{"compound": "amorphous As₃₄Se₃₅.₂Si₁₁Te₁₉.₈", "method": "a learned potential", "ρ [g/cm³]": 4.225, "atomic number density [atoms/nm³]": 31.169, "average coordination": 2.585}
{"compound": "Co1 Cu3", "space_group": "I4/mmm", "method": "HISS", "net magnetic moment μ [μ_B/atom]": 0.48}
{"compound": "B2 O6 Ti1 Zn1", "space_group": "P2₁/c", "method": "r²SCAN", "maximum phonon frequency [cm⁻¹]": 1408, "highest zone-centre LO frequency [cm⁻¹]": 1408, "mean vibrational frequency [cm⁻¹]": 529, "Debye characteristic temperature from the first moment of the phonon spectrum [K]": 1015, "maximum phonon gap width Δω_max [cm⁻¹]": 207, "zero-point energy (ZPE) [meV/atom]": 98.4}
{"compound": "1T-silicon ditelluride", "method": "HISS", "remark": "doubtful: the k-mesh, or the interpolation on it, may be too coarse", "density of states within about 0.2 eV of the Fermi energy [states/eV per atom]": 0.272, "average Fermi velocity [10⁵ m/s]": 5.439}
{"compound": "Cu2MgSiSe2S2", "space_group": "C2", "method": "r2SCAN+SOC", "intrinsic S at 900 K [μV/K]": -668}
{"compound": "NaAlO₂ (sodium aluminum dioxide)", "space_group": "P4₁2₁2", "system": "T/K = 300", "method": "r²SCAN", "κL [W/mK]": 5.0, "lattice thermal conductivity without isotope scattering [W/mK]": 5.0, "lattice thermal conductivity κL for 100 nm grains [W/mK]": 3.4, "phonon thermal diffusivity [mm²/s]": 2.1, "constant-volume heat capacity [MJ/(m³ K)]": 2.40, "Cv-weighted anharmonic phonon linewidth as % of frequency": 3.2}
{"compound": "Ca1 Ni2 P1 Si1", "space_group": "P4/nmm", "method": "r²SCAN", "mean atomic volume [A^3/atom]": 14.3}
{"compound": "Hf1 Pt1 Zn2", "space_group": "Cmcm", "method": "r²SCAN", "remark": "metallic, and in good metals electrons carry most of the heat", "Pugh ratio (K/G)": 2.67, "longitudinal sound velocity [km/s]": 4.08, "speed of sound (transverse waves) [km/s]": 2.04, "average sound speed v_avg [km/s]": 2.29, "TD [K]": 269, "minimum lattice thermal conductivity [W/mK]": 0.71}
{"compound": "S4 Tb1 Tl2 Y1", "space_group": "P2/m", "method": "r2SCAN+rVV10 shifted to the HSE06 gap", "refractive index na at 589 nm": 2.71, "nb(589 nm)": 2.71, "refractive index at 589 nm normal to the ab plane": 2.81}
{"compound": "Ac1 Co1 Na1 O4", "space_group": "P2₁/m", "method": "r2SCAN+U shifted to the HSE06 gap", "refractive index in the long-wavelength limit": 1.86, "high-frequency dielectric constant": 3.45, "real refractive index (589 nm)": 1.94, "double refraction at long wavelengths": 0.106, "optical anisotropy Δn (589 nm)": 0.130, "Vd": 12}
{"compound": "Na3VP3O9N", "space_group": "P213", "method": "r2SCAN+U", "rigidity modulus [GPa]": 27.6, "Young's modulus of elasticity [GPa]": 71.6, "Poisson's ratio ν": 0.30, "mass density [g/cm³]": 2.94, "bulk modulus −V(∂P/∂V) [GPa]": 58.7, "universal anisotropic index": 1.5}
{"compound": "Nb2 Ta1 Te5", "space_group": "C2/m", "method": "r2SCAN+rVV10", "mean atomic volume [A^3/atom]": 27.0}